Simulation summary

PbCa2NP in P4/mmm was studied in PBEsol, where its unit-cell volume equals 105.6 Å³, its number of formula units Z equals 1 and its volume per atom equals 21.12 Å³.
Within PBEsol, intermetallic PtNi3Al4 in R3 is found to have a cell volume (hexagonal axes) of 304.2 Å³ and a number of atoms in the cell of 24.
intermetallic Ti8Pb in I4/mmm was studied in r2SCAN, where its volume of the unit cell (Z = 2) equals 323.4 Å³.
Within r2SCAN, intermetallic Pr3Pd6Ga2 in Im-3m is found to have a volume of the conventional unit cell (44 atoms) of 878.7 Å³.
Within r2SCAN+rVV10, Tl3PaPu3S8 (thallium protactinium plutonium sulfide) in R-3m is found to have a cell volume V (hexagonal axes) of 1287 Å³ and a number of formula units Z of 3.
Within r2SCAN+U, SrCo2O4 in P21/m is found to have a unit cell volume (14 atoms) of 154.7 Å³.
Within r2SCAN+rVV10, Sr3GdSb3 (strontium gadolinium antimonide) in Cc is found to have a conventional cell volume of 931.6 Å³, a number of formula units Z of 4 and a volume per atom of 33.27 Å³.
Zn7BeS5Se3 in P3m1 was studied in r2SCAN+rVV10, where its unit cell volume equals 317.1 Å³, its number of formula units Z equals 1 and its volume per atom equals 19.82 Å³.
Sr2AlUO6 (strontium aluminum uranium oxide) in Fm-3m was studied in r2SCAN+U, where its cell volume V (40 atoms) equals 528.0 Å³.
Within PBE, Ta3W2Ru5 in P2/m is found to have a unit-cell volume (Z = 1) of 156.3 Å³.
Within vdW-DF-cx, Heusler Ni2HfAl in Fm-3m is found to have a unit-cell volume (Z = 4) of 219.5 Å³.
Within r2SCAN, TaAl2 in Pnma is found to have a volume of the unit cell (12 atoms) of 192.0 Å³ and a volume per atom of 16.00 Å³.